Ag3SiSe4 (Pmn21) by r²SCAN+rVV10 => computed bandgap energy 0.0 eV
Al4Sb3As (I-42m) by G₀W₀@r²SCAN (with r²SCAN's spin-orbit coupling added) => computed lowest direct G₀W₀ quasiparticle gap including SOC 1.75 eV, computed minimum direct gap minus fundamental gap from G0W0 with spin-orbit coupling 0.04 eV
La6 O24 Sr5 Ta4 (C2/c) by DFT-r2SCAN => 5d orbital population per La atom (occupied states) 1.1, normalized first moment of the occupied La 5d projected density of states about the VBM -2.37 eV, 4f orbital population per La atom (occupied states) 0.2, normalized first moment of the occupied La 4f projected density of states about the VBM -1.43 eV, 5d orbital population per Ta atom (occupied states) 2.3, normalized first moment of the occupied Ta 5d projected density of states about the VBM -3.23 eV
Co1 Fe3 (Immm) by DFT-r2SCAN => shear modulus G 101 GPa, Young's modulus 259 GPa, Poisson's coefficient ν 0.28, ρ 8.17 g/cc, hydrostatic bulk modulus 192 GPa, universal elastic anisotropy index 0.50
N2 Sr2 Zn1 (I4/mmm), native nitrogen interstitial by r²SCAN with HSE06 band edges => trap level E$_t$ − E$_v$ (1+/0) 0.61 eV, trap depth E$_c$ − E$_t$ (1+/0) 1.06 eV, trap level E$_t$ − E$_v$ (0/1-) 1.22 eV, trap depth E$_c$ − E$_t$ (0/1-) 0.45 eV
P6222 TaGe2(0001) on R-3m Ca2PI(0001) by r²SCAN+rVV10 => smallest cross-interface atomic separation 2.88 Å, interface dipole 0.89 eV
Bi2 Br1 Gd1 O4 (P4/mmm), 600 K by DFT-r2SCAN => upper cut-off frequency enclosing 50% of the integrated spectral thermal conductivity κ(ω) for 100 nm grains 61 cm⁻¹, upper cut-off frequency enclosing 90% of the integrated spectral thermal conductivity κ(ω) for 100 nm grains 322 cm⁻¹
Co7Ga (Fm-3m) by DFT-r2SCAN => magnetic moment per atom 1.5 Bohr magnetons per atom
Cs1 Ga1 Hg1 S3 (C2/c) by r²SCAN+rVV10 => ρ 5.08 g/cc, energy relative to competing phases 23 meV/atom, E$_{coh}$ 3.19 eV/atom
In(001)/CaSb$_2$O$_6$(10$\bar{1}$2) by r²SCAN+rVV10 with HSE06 band edges (remark: this method failed a lab check: a barrier's change between two metals on one substrate) => barrier height Φ$_{Bn}$ 0.498 eV, barrier height Φ$_{Bp}$ 4.31 eV
C$_4$H$_{14}$I$_2$CoN$_2$O$_6$ (P2$_1$/c) by DFT-PBEsol => incompressibility 11 GPa
Co2 In1 Zr1 (Fm$\bar{3}$m) by DFT-r2SCAN => C12 97.97 GPa, C44 90.25 GPa, largest on-site spin moment 0.934 μB, Poisson's ratio (Voigt–Reuss–Hill average) 0.263, polycrystalline P-wave velocity 5.349 km s⁻¹, v$_t$ (polycrystal) 3.033 km s⁻¹